Crystal & Symmetry & Method & Result \\
\hline
rhombohedral Ba$_2$PI & R$\bar{3}$m & PET-OMat-S+D3(BJ) (machine-learned potential) & conventional cell volume (hexagonal axes) 475.6 Å³; number of formula units Z 3 \\
hcp Y & P6$_3$/mmc & DFT (r2SCAN) & unit cell volume (2 atoms) 66.95 Å³ \\
rhombohedral InAl$_4$N$_2$P$_3$ & R3m & HISS+SOC & volume of the conventional unit cell (hexagonal axes) 508.0 Å³; number of atoms in the cell 30 \\
tetragonal CsCuMgTe$_2$ & I$\bar{4}$m2 & r²SCAN+rVV10 & unit-cell volume 308.6 Å³; number of formula units Z 2 \\
monoclinic Na$_4$GeNb$_2$TeO$_{12}$ & C2/m & DFT (r2SCAN) & unit cell volume (Z = 2) 528.8 Å³ \\
monoclinic K$_3$Ta$_2$AsS$_{11}$ & Cc & r²SCAN0 & unit-cell volume (68 atoms) 1731 Å³ \\
trigonal AcZnPuO$_6$ & P312 & r²SCAN+U & conventional cell volume (9 atoms) 135.9 Å³ \\
cubic Co$_4$Be$_3$As & Im$\bar{3}$m & DFT (r2SCAN) & unit cell volume (Z = 2) 148.8 Å³ \\
Mg3CuGa2Al3 & P-62m & SevenNet-0 (machine-learned potential) & unit cell volume (9 atoms) 162.6 Å³ \\
B2 RuNb & - & DFT (PBEsol) & unit cell volume 30.88 Å³; number of atoms in the cell 2 \\
monoclinic Na$_2$SnZrSe$_4$ & P2/m & DFT (r2SCAN) & cell volume (Z = 1) 199.4 Å³ \\
orthorhombic Mg$_6$Zn$_2$S$_3$O$_2$SeTe$_2$ & Pmm2 & DFT (r2SCAN) & volume of the unit cell 344.3 Å³; number of formula units Z 1 \\